First-principles data

Task: estimate the r2SCAN result for TiRuRhPt [Pmmm].
Answer: calculated band gap with spin-orbit coupling 0.00 eV

Q: What does r²SCAN+rVV10 give for SbAs2 [C2/m]?
A: The calculated band gap with spin-orbit coupling is 0.00 eV.